Crystal  Symmetry  Functional  Electron effective mass [mₑ]
strontium actinium uranium phosphide Sr3Ac2UP6  C2/m, No. 12  r2SCAN+rVV10  14.00